First-principles data

With Boltzmann equation in r²SCAN, we obtain for HgP (space group Pa-3) (temperature: 300) a mean phonon thermal conductivity at 300 K calculated with the r2SCAN functional of 1.48 W/(m·K), a lowest directional κL at 300 K (r2SCAN, phonon BTE) of 1.48 W/(m·K), an anisotropy factor κ_lat(max)/κ_lat(min) at T = 300 K from the BTE with the r2SCAN meta-GGA of 1.00, an average relative linewidth ⟨Γ/ω⟩ at 300 K from the r2SCAN phonon Boltzmann equation of 3.27 % and a wave-like tunneling fraction of the lattice thermal conductivity at 300 K from the Boltzmann transport equation with r2SCAN of 6.21 %.
Calculations on RbWSbO6 (space group Ima2, orthorhombic) (temperature: 300) with Boltzmann equation in r²SCAN yield a mean phonon thermal conductivity at 300 K calculated with the r2SCAN functional of 2.06 W/(m·K), a lowest directional κL at 300 K (r2SCAN, phonon BTE) of 1.86 W/(m·K), an anisotropy factor κ_lat(max)/κ_lat(min) at T = 300 K from the BTE with the r2SCAN meta-GGA of 1.30, a mean fractional phonon linewidth ⟨Γ/ω⟩ at T = 300 K from r²SCAN of 2.8 % and a wave-like tunneling fraction of the lattice thermal conductivity at 300 K from the Boltzmann transport equation with r2SCAN of 19.00 %.